DFT results

We ran DFT-r2SCAN on Ca3Ir4Ge4 (space group I-43m) and found that its rms displacement along one axis at 0 K (Ca) is 0.062 Å, its rms displacement along one axis at 0 K (Ir) is 0.030 Å and its rms displacement along one axis at 0 K (Ge) is 0.040 Å.